Computed values

Task: estimate the r2SCAN+U result for TlCo2PaO6 in Cmcm.
Answer: Tl-site Vzz 13.7 ×10²¹ V/m², EFG asymmetry (Tl) 0.14, Co-site Vzz 7.32 ×10²¹ V/m², EFG asymmetry (Co) 0.86, magnitude of the Co quadrupole coupling constant 74.3 MHz and frequency of the uppermost Co NQR line 14.7 MHz